Computed values

LaAcO2Te (#123), temperature: 300 / r2SCAN / four-phonon contribution to the total scattering rate of heat-carrying phonons at 300 K (BTE, r2SCAN): 11 % / phonon mean free path at 50% cumulative lattice thermal conductivity at 300 K (BTE, r2SCAN): 23.0 nm
alpha-boron (#166), -1.6% biaxial strain in the (10-10) plane / PET-OMAD-S (machine-learned potential) / average κ_L at 300 K: 124.0 W/m-K / lattice thermal conductivity perpendicular to the c axis at 300 K: 104.5 W/m-K / κ_L along the c axis at 300 K: 163.0 W/m-K / orientation-averaged phonon thermal conductivity at 300 K for isotopically pure material: 149.3 W/m-K [measured: unstrained B (phase not stated): thermal conductivity = 27.6 W/(m K) (300 K); unstrained B (β-rhombohedral, R-3m): thermal conductivity = 0.276 W/(cm K) (polycrystal, 300 K, recommended value, high purity)]
Cu2WP2Cl2 (#42), two-dimensional crystal, 1 layer / PBE0 (remark: doubtful) / CBM depth below vacuum: 3.07 eV
BaAgO2 (#123) / r2SCAN (remark: the magnetic order is undecided) / maximum local moment m_max: 0.10 μB / volume magnetization μ_0M: 0.02 T / Fermi-level spin polarization magnitude: 75 % / FM stabilisation energy against the most favourable competing order: 3 meV per magnetic atom
Al3AsSb2 (P3m1), -1.5% uniaxial strain along [0001] / PET-OMAD-S (machine-learned potential) / average volume per atom: 26.8 Å³ per atom
chlorargyrite (silver chloride) / PBE / calculated lowest direct band-gap energy E_dir: 2.886 eV [measured: smallest direct gap = 5.15 eV]
CsCl2F (#123) / r2SCAN+rVV10 / average volume per atom: 29.5 Å³ per atom
wurtzite cadmium selenide (#186) / revTPSS / ΔH_f: -0.55 eV atom⁻¹ [measured: formation enthalpy = -32.6 kcal/mol, or -0.707 eV/atom (300 K)]
MgZn2S2Te (#156) / PBEsol / ΔH_f: -0.82 eV atom⁻¹
TiGe2O6 (#162) / HSE06 / calculated minimum vertical gap between the valence and conduction bands: 4.17 eV
Mn3CP (#63) / r2SCAN / total magnetic moment per atom: 0.00 μ_B/atom
In2AlP2As (P3m1), (11-20) surface, 6.1 Å film / SCAN / CBM depth below vacuum: 4.74 eV
Ruddlesden-Popper Ba2PbO4 (I4/mmm), start: r²SCAN / G0W0 from r2SCAN / minimum direct gap from r²SCAN-based G₀W₀: 3.25 eV / minimum direct gap minus fundamental gap from G0W0 on top of r2SCAN: 0.62 eV
Cs2SnTe3 (#63) / PBE / total magnetic moment per atom: 0.00 μ_B/atom
Sc2Cr3O12 (Ia-3d) / r2SCAN / percentage of the positive CTE contribution offset by negative-Grüneisen modes at 300 K (r2SCAN): 18 %
FePt2Ni5 (#123), +0.75% biaxial strain in the (001) plane / PBEsol / strain component in the direction normal to (001): -0.904 %
B2 ZrRu (Pm-3m), +3% biaxial strain in the (001) plane / r2SCAN / ρλ along the c-axis: 18.16 10⁻¹⁶ Ω m² / strain energy E_s: 36.81 meV atom⁻¹ / average in-plane stress (tensile positive): 11.10 GPa
BaCuCrS3 (#63) / r2SCAN / calculated minimum vertical gap between the valence and conduction bands: 0.57 eV
CaMn2N2 (#164) / r2SCAN+rVV10 / volumetric mass density: 4.74 g/cm3 / atomization energy per atom: 4.53 eV atom⁻¹
lead in aluminum at 110°C / LDA / impurity–vacancy binding energy: 0.407 eV / attempt frequency: 1.48 THz / base-10 logarithm of the solute diffusivity D in cm²/s: -13.18
TaWC (#156), on the lattice of TaNbC / PET-OMAD-S (machine-learned potential) (remark: without LO-TO splitting) / highest Γ-point phonon frequency: 629 cm^-1
Hf2PtCu (#225) / r2SCAN / total magnetic moment per atom: 0.00 μ_B/atom
NiPtS2 (#47) / r2SCAN+rVV10 / total magnetic moment per atom: 0.00 μ_B/atom
CaMg7Sn4 (#215) / r2SCAN (remark: doubtful: it includes the strain energy of another functional's geometry) / ΔH_f: -0.29 eV atom⁻¹